Computed values

Task: estimate the PET-OMat-S (machine-learned potential) result for W2MoSiC4 (P3m1).
Answer: elastic constant C44 55.16 GPa, Poisson's ratio (Hill average) 0.365, longitudinal speed of sound in a polycrystal 5.807 km/s, transverse speed of sound in a polycrystal 2.677 km/s and elastic Debye temperature 389.4 K

Task: estimate the r²SCAN result for Zr3PdPt2Al3 (P-62m).
Answer: elastic constant (C11) 255 GPa, elastic constant (C12) 98.0 GPa, elastic constant (C13) 135 GPa, elastic constant (C33) 200 GPa and elastic constant (C44) 94.1 GPa